{"compound": "Na3SiSe4", "space_group": "P2_1/c, No. 14", "system": "N on the Se site, 4e site (0.48, 0.15, 0.22)", "method": "r2SCAN+rVV10 with HSE06 band edges", "zero-phonon line (ZPL) for electron capture at q = 0 [eV]": 1.40, "lattice relaxation energy for electron capture by the 0 charge state [eV]": 0.80, "mean phonon energy ħω for electron capture at q = 0 [meV]": 45, "lower bound on the Huang–Rhys factor S for electron capture in charge state 0": 17.6, "classical activation energy for non-radiative electron capture by a centre of charge 0 [eV]": 0.11, "vertical emission energy for radiative electron capture by the 0 state [eV]": 0.60}
{"compound": "pyrope (Mg3Al2Si3O12)", "system": "P on the Si site", "method": "r2SCAN with HSE06 band edges", "no-phonon line energy for hole trapping by the defect in charge state 0 [eV]": 5.78, "reorganisation energy λ for hole capture by a centre of charge 0 [eV]": 3.32, "mean energy of the phonons coupled to hole capture by a centre of charge 0 [meV]": 67, "S (Huang–Rhys, lower bound) for h⁺ capture at q = 0": 49.2, "classical NMP hole-capture barrier (initial charge state 0) [eV]": 0.46, "PL band maximum ħω_max for radiative capture of a VBM hole in charge state 0 [eV]": 2.46}
{"compound": "SnGe3O8", "space_group": "Immm, No. 71", "system": "interstitial O", "method": "r2SCAN with HSE06 band edges", "zero-phonon line (ZPL) for electron capture at q = +1 [eV]": 2.27, "lattice relaxation energy for electron capture by the +1 charge state [eV]": 1.03, "mean phonon energy ħω for electron capture at q = +1 [meV]": 70, "lower bound on the Huang–Rhys factor S for electron capture in charge state +1": 14.6, "classical activation energy for non-radiative electron capture by a centre of charge +1 [eV]": 0.38, "vertical emission energy for radiative electron capture by the +1 state [eV]": 1.24}
{"compound": "CdC4N2H4Cl2", "space_group": "C2/m", "system": "C vacancy", "method": "r2SCAN+rVV10 with HSE06 band edges", "zero-phonon line (ZPL) for electron capture at q = +1 [eV]": 2.26, "lattice relaxation energy for electron capture by the +1 charge state [eV]": 0.73, "mean phonon energy ħω for electron capture at q = +1 [meV]": 67, "classical activation energy for non-radiative electron capture by a centre of charge +1 [eV]": 0.79, "vertical emission energy for radiative electron capture by the +1 state [eV]": 1.52, "luminescence band width at 300 K for capture of an electron by the defect with charge +1 [eV]": 0.56}
{"compound": "zircon-type LuVO4", "space_group": "I4_1/amd, No. 141", "system": "vacant vanadium site", "method": "r2SCAN with HSE06 band edges", "remark": "further charges may be stable", "zero-phonon line (ZPL) for electron capture at q = +2 [eV]": 2.72, "lattice relaxation energy for electron capture by the +2 charge state [eV]": 1.47, "vertical emission energy for radiative electron capture by the +2 state [eV]": 1.25, "luminescence band width at 300 K for capture of an electron by the defect with charge +2 [eV]": 0.79}
{"compound": "BaZn2(PO4)2", "space_group": "P2_1/c, No. 14", "system": "Li on the Zn site, 4e site (0.43, 0.07, 0.71)", "method": "r2SCAN with HSE06 band edges", "remark": "further charges may be stable", "zero-phonon line (ZPL) for electron capture at q = 0 [eV]": 4.13, "lattice relaxation energy for electron capture by the 0 charge state [eV]": 1.41, "mean phonon energy ħω for electron capture at q = 0 [meV]": 78, "lower bound on the Huang–Rhys factor S for electron capture in charge state 0": 17.9, "classical activation energy for non-radiative electron capture by a centre of charge 0 [eV]": 1.32, "vertical emission energy for radiative electron capture by the 0 state [eV]": 2.72}
{"compound": "MgScGaO4", "space_group": "Imma, No. 74", "system": "Zn on the Ga site", "method": "r2SCAN with HSE06 band edges", "remark": "further charges may be stable", "zero-phonon line (ZPL) for electron capture at q = 0 [eV]": 4.03, "lattice relaxation energy for electron capture by the 0 charge state [eV]": 0.99, "mean phonon energy ħω for electron capture at q = 0 [meV]": 62, "lower bound on the Huang–Rhys factor S for electron capture in charge state 0": 15.9, "classical activation energy for non-radiative electron capture by a centre of charge 0 [eV]": 2.35, "vertical emission energy for radiative electron capture by the 0 state [eV]": 3.05}
{"compound": "cubic perovskite CsCaF3", "space_group": "Pm-3m", "system": "interstitial Ca", "method": "r2SCAN with HSE06 band edges", "no-phonon line energy for hole trapping by the defect in charge state +1 [eV]": 7.72, "reorganisation energy λ for hole capture by a centre of charge +1 [eV]": 1.59, "mean energy of the phonons coupled to hole capture by a centre of charge +1 [meV]": 31, "S (Huang–Rhys, lower bound) for h⁺ capture at q = +1": 51.0, "classical NMP hole-capture barrier (initial charge state +1) [eV]": 5.92, "PL band maximum ħω_max for radiative capture of a VBM hole in charge state +1 [eV]": 6.13}
{"compound": "Ba2AgSb", "space_group": "Fm-3m, No. 225", "system": "H interstitial", "method": "r2SCAN+rVV10 with HSE06 band edges", "no-phonon line energy for hole trapping by the defect in charge state -1 [eV]": 0.25, "reorganisation energy λ for hole capture by a centre of charge -1 [eV]": 0.11, "mean energy of the phonons coupled to hole capture by a centre of charge -1 [meV]": 17, "S (Huang–Rhys, lower bound) for h⁺ capture at q = -1": 6.4, "classical NMP hole-capture barrier (initial charge state -1) [eV]": 0.04}
{"compound": "spinel ZnGa2O4", "space_group": "Fd-3m", "system": "Mg on Ga's site", "method": "r2SCAN with HSE06 band edges", "remark": "further charges may be stable", "zero-phonon line (ZPL) for electron capture at q = 0 [eV]": 3.45, "lattice relaxation energy for electron capture by the 0 charge state [eV]": 1.03, "mean phonon energy ħω for electron capture at q = 0 [meV]": 55, "lower bound on the Huang–Rhys factor S for electron capture in charge state 0": 18.5, "classical activation energy for non-radiative electron capture by a centre of charge 0 [eV]": 1.43, "vertical emission energy for radiative electron capture by the 0 state [eV]": 2.42}
{"compound": "M-YTaO4", "space_group": "C2/c, No. 15", "system": "F on the O site, 8f (0.16, 0.29, 0.66)", "method": "r2SCAN with HSE06 band edges", "no-phonon line energy for hole trapping by the defect in charge state 0 [eV]": 4.40, "reorganisation energy λ for hole capture by a centre of charge 0 [eV]": 1.03, "mean energy of the phonons coupled to hole capture by a centre of charge 0 [meV]": 74, "S (Huang–Rhys, lower bound) for h⁺ capture at q = 0": 13.9, "classical NMP hole-capture barrier (initial charge state 0) [eV]": 2.74, "PL band maximum ħω_max for radiative capture of a VBM hole in charge state 0 [eV]": 3.36}